Computed values

[DFT-HSE06] AgIn0.733Sc0.267O2 [R-3m], randomly substituted solid solution: calculated energy gap including spin-orbit interaction = 2.14 eV, calculated bandgap bowing coefficient b = 0.11 eV
[DFT-HSE06] SnAgLu [P-62m]: calculated energy gap including spin-orbit interaction = 0.00 eV
[DFT-HSE06] SnIr3Te5 [P2/m]: calculated energy gap including spin-orbit interaction = 0.00 eV
[DFT-r2SCAN] Mo4W3Ta4 [C2/m]: calculated energy gap including spin-orbit interaction = 0.00 eV
[DFT-HSE06] ordered Hf0.875Ti0.125O2 [P1]: calculated energy gap including spin-orbit interaction = 4.74 eV
[r²SCAN+rVV10] SnY4SbTe2 [P2/m]: calculated energy gap including spin-orbit interaction = 0.00 eV
[DFT-HSE06] Al15YN16 [Pmm2]: calculated energy gap including spin-orbit interaction = 3.74 eV
[DFT-r2SCAN] In3Pt2Sr2 [C2/m]: calculated energy gap including spin-orbit interaction = 0.00 eV
[DFT-r2SCAN] PdIr3Y2Si4 [P-4m2]: calculated energy gap including spin-orbit interaction = 0.00 eV
[DFT-r2SCAN] GaWNb14 [P4/mmm]: calculated energy gap including spin-orbit interaction = 0.00 eV
[DFT-HSE06] BiO2 [I4/m]: calculated energy gap including spin-orbit interaction = 0.00 eV; vs experiment: BiO2 (monoclinic, C2/c): optical gap 2.0 eV (powder, UV-Vis diffuse reflectance)
[DFT-r2SCAN] Sn3NiLa2 [Pmm2]: calculated energy gap including spin-orbit interaction = 0.00 eV
[DFT-r2SCAN] Ir6MgSi4 [P-6m2]: calculated energy gap including spin-orbit interaction = 0.00 eV
[DFT-HSE06] AuSnGeAs [R3m]: calculated energy gap including spin-orbit interaction = 0.00 eV
[DFT-HSE06] SrBiSbO6 [P-31m], random alloy: calculated energy gap including spin-orbit interaction = 3.29 eV, calculated Eg^dir = 3.45 eV, calculated bandgap bowing coefficient b = 2.11 eV
[DFT-r2SCAN] IrPt3 [P4/nmm]: calculated energy gap including spin-orbit interaction = 0.00 eV